DFT results

1. BaRe2O8 (space group P31m): r2SCAN, of the electrons alone, at long wavelengths birefringence 0.005, refractive index 1.750
2. BeO5TaY (space group C2/c): r2SCANh, of the electrons alone, at long wavelengths birefringence 0.083, refractive index 1.998
3. Sc3Ge2SbTe8 (space group Cm): r2SCAN, of the electrons alone, at long wavelengths birefringence 0.374, refractive index 4.096
4. O9V2Zn4 (space group P21): r2SCAN+U, of the electrons alone, at long wavelengths birefringence 0.048, refractive index 2.065
5. Ga2Se5 (space group P21212): r2SCANh, of the electrons alone, at long wavelengths birefringence 0.215, refractive index 2.633
6. Al2AuInLi2Pd2Ti3 (space group Imm2): B3LYP, of the electrons alone, at long wavelengths birefringence 0.110, refractive index 4.837
7. ZnBe4(CN2)5 (space group P42/mmc): r2SCANh, of the electrons alone, at long wavelengths birefringence 0.259, refractive index 1.654
8. Ca2ScTaO6 (space group P21/c): r2SCANh, of the electrons alone, at long wavelengths birefringence 0.016, refractive index 2.022
9. Mg3NiO4 (space group Pm-3m): HSE06, on the structure from r2SCAN+U, of the electrons alone, at long wavelengths birefringence 0.000, refractive index 1.882